According to r²SCAN+rVV10, C36 MgNi2 has a unit cell volume of 304.1 Å³ and a number of formula units Z of 8.
According to r²SCAN+rVV10, Rb2CeTbSe4 (space group P2/m, no. 10) has a unit cell volume (8 atoms) of 252.7 Å³ and a volume per atom of 31.59 Å³.
According to AM05, A15 V3Sn has a unit cell volume of 117.4 Å³ and a number of formula units Z of 2.
According to MACE-MPA-0 (machine-learned potential), Mg5OSe4 (space group Immm) has a unit cell volume of 371.7 Å³ and a number of atoms in the cell of 20.
According to PET-OMat-S (machine-learned potential), Mg2Zn2Si4P3N5 (space group P1, no. 1) has a unit cell volume of 221.2 Å³ and a number of formula units Z of 1.
At the r²SCAN level, In3AlS6 (space group R3) shows a unit cell volume (hexagonal axes) of 627.8 Å³ and a number of formula units Z of 3.
According to r²SCAN, B2 TiRu (space group Pm-3m) has a unit cell volume of 28.84 Å³, a number of atoms in the cell of 2 and a volume per atom of 14.42 Å³.
At the MACE-MPA-0 (machine-learned potential) level, Eu3Sn2Se2Te3 (space group R3m) shows a unit cell volume (hexagonal axes, 30 atoms) of 965.1 Å³ and a volume per atom of 32.17 Å³.